Computed values

With r2SCAN meta-GGA, we obtain for As2Ba5C (C2/m) a theoretical bandgap of 0.00 eV.
With r2SCAN meta-GGA, we obtain for ordered NiGe0.75Si0.25 (Pm) an interband part of Im ε(ω) at a photon energy of 3 eV of 14 and an interband part of Im ε(ω) at a photon energy of 5 eV of 13.
With HSE06 hybrid DFT, we obtain for an Al dopant on a Ge site in α-GeSe a relaxation energy for hole capture in charge state -1 of 0.35 eV, an average phonon energy for hole capture in charge state -1 of 16 meV and a FWHM at room temperature of the luminescence from hole capture by a centre of charge -1 of 0.32 eV.
Calculations on BiInS2 (P2) with r2SCAN+rVV10 yield an average Bader charge of Bi of 0.53 e, an average Bader charge of In of 1.43 e and an average Bader charge of S of -0.98 e.
Calculations on C10H24Cl4CuN4S2 (P-1) with HSE06 hybrid DFT yield a theoretical smallest direct gap of 3.06 eV.
With r2SCAN with HSE06 band edges, we obtain for antisite Y on the In sublattice in hexagonal InO3Y (P6_3cm) (in the growth that favours it most) an E_form (EF at midgap) of 0.39 eV.
Calculations on brownmillerite In2O5Sr2 (Ima2) (-1.5% uniaxial strain along [010]) with HSE06 hybrid DFT yield a theoretical bandgap of 2.34 eV.
Calculations on GdO6Rb3Sc2 (P6_3/mcm) with an estimate of Ce³⁺'s light (r2SCAN+U ΔSCF and a learned potential's force constants, scaled to measurement) yield an estimated Ce³⁺ 5d→4f emission energy of 1.71 eV.